Computed values

formula; space group; functional; dE_g/dP [meV/GPa]; calculated volumetric deformation potential of the energy gap [eV]; calculated direct band gap deformation potential ∂Eg,dir/∂ln V [eV]; bulk modulus of elasticity [GPa]; measured
CdTe; P42/mnm; r2SCAN+rVV10; 71.4; -2.68; -2.68; 37.6; "CdTe (F-43m): pressure slope of the gap 78 meV/GPa (absorption); CdTe (zincblende, F-43m): bulk modulus 42 GPa"